Compound, Symmetry, Theory, Remark, Result
Ta5Rh, P4/mmm, DFT (r2SCAN), -, theoretical band gap including spin-orbit coupling 0.00 eV
TiZr2Pt, Ama2, DFT (r2SCAN), -, E_f -0.61 eV atom⁻¹
amorphous HfO2/NbTa interface, -, DFT (r2SCAN), a learned potential made the glass, metal work function after separation from the dielectric 3.77 eV; unrelaxed work of separation 3.36 J/m^2
ScTiO3, Pmn21, DFT (r2SCAN), -, E_f -3.41 eV atom⁻¹
Y3Mg2Ga, P-3m1, DFT (r2SCAN), -, Vzz at the Mg nucleus 0.01 ×10²¹ V/m²; Vzz at the Ga nucleus 0.75 ×10²¹ V/m²; asymmetry parameter of the electric field gradient at Ga 0.00; absolute value of the nuclear quadrupole coupling constant of gallium 3.11 MHz; highest ν_NQR(Ga) 1.56 MHz
RhPtZn6, Pmm2, DFT (r2SCAN), -, L* value 81; a* 0.00; colour coordinate b* 8; C*ab 8
Zr6ZnIn, Pm-3, DFT (r2SCAN), -, Zr 4d projected DOS at the Fermi level (states/eV per Zr atom) 0.41; Zn 3d projected DOS at the Fermi level (states/eV per Zn atom) 0.008; In 5s projected DOS at the Fermi level (states/eV per In atom) 0.028; In 5p projected DOS at the Fermi level (states/eV per In atom) 0.11
Sr2Ca6Mn7FeO24, Amm2, hybrid DFT (HSE06), -, theoretical energy band gap 0.00 eV
PrPtAl, Pnma, DFT (r2SCAN), -, hyperbolic bandwidth 0.00 eV; average imaginary part of the interband relative permittivity (800–2500 nm) 47
Nb2Ga3Si, Fddd, DFT (PBEsol), -, mean density of states in a window of roughly ±0.4 eV centred on EF 0.442 states/eV per atom
PbHf3O8, P-42m, DFT (r2SCAN), -, E_f -3.03 eV atom⁻¹
LaPd2Au3, P6/mmm, DFT (r2SCAN), -, ε1 at 633 nm -2.4; imaginary part of the dielectric function at 633 nm 18